Calculations on orthorhombic MgSiO3 (Pbcn) with r2SCAN+SOC yield a valence spin splitting of 0.00 meV, a valence spin splitting coefficient α of 0.00 eV Å, a conduction spin splitting of 0.00 meV and a conduction spin splitting coefficient α of 0.00 eV Å.

Calculations on LaY2NpO8 (P2/m) with r2SCAN+SOC yield a valence spin splitting of 0.00 meV, a valence spin splitting coefficient α of 0.00 eV Å, a conduction spin splitting of 0.00 meV and a conduction spin splitting coefficient α of 0.00 eV Å.

Calculations on NH4CH2O2N (Ibam) with r2SCAN+SOC yield a valence spin splitting of 0.00 meV, a valence spin splitting coefficient α of 0.00 eV Å, a conduction spin splitting of 0.00 meV and a conduction spin splitting coefficient α of 0.00 eV Å.

Calculations on w-BN (P63mc) with r2SCAN+SOC yield a valence spin splitting of 0.00 meV and a conduction spin splitting of 0.00 meV.

With r2SCAN+SOC, we obtain for monoclinic Cs4KReO6 (C2/m) a valence spin splitting of 0.00 meV, a valence spin splitting coefficient α of 0.00 eV Å, a conduction spin splitting of 0.00 meV and a conduction spin splitting coefficient α of 0.00 eV Å.

With r2SCAN+SOC, we obtain for rhombohedral ZnIn2SnO6 (R3) a valence spin splitting of 6 meV and a conduction spin splitting of 0.00 meV.

Calculations on rhombohedral CsBiSeS (R3m) with r2SCAN+SOC yield a valence spin splitting of 78 meV and a conduction spin splitting of 0.00 meV.

With r2SCAN+SOC, we obtain for orthorhombic LiInTeS4 (Imma) a valence spin splitting of 0.00 meV, a valence spin splitting coefficient α of 0.00 eV Å, a conduction spin splitting of 0.00 meV and a conduction spin splitting coefficient α of 0.00 eV Å.